Calculated properties

| crystal | symmetry | system | lab value | method | remark | calculated energy band gap [eV] |
|---|---|---|---|---|---|---|
| Si8H19AlCl2N2 | #4 | - | - | rVV10 | - | 3.11 |
| KNaZnCdBiSb | P3m1 | - | - | DFT-HSE06 | - | 0.00 |
| AgYO2 | #166 | - | - | GW (G₀W₀@r²SCAN) | - | 4.29 |
| In3PtPd2Y3 | #189 | - | - | DFT-r2SCAN | - | 0.00 |
| HfTi2Fe3Al6 | Imm2 | - | - | HISS | - | 1.02 |
| K8SrTe6 | I-42m | - | - | r²SCAN+rVV10 | - | 0.00 |
| SnTe3O8 | #206 | - | - | DFT-HSE06 | - | 4.65 |
| TlSbB2O6 | #9 | - | - | DFT-r2SCAN | - | 3.81 |
| ZnErCsTe3 | #63 | - | band gap 2.12 eV (orthorhombic, approximate) | r²SCAN0 | 4f levels left out | 3.05 |
| ordered Cs0.5K0.5CdCl3 | #63 | - | - | r²SCAN+rVV10 | - | 3.38 |
| (010)-oriented WSi2C3 surface | #44 | film thickness 19.1 Å | - | DFT-HSE06 | - | 0.00 |
| BiY6Sb5 | #12 | - | - | DFT-HSE06 | - | 0.00 |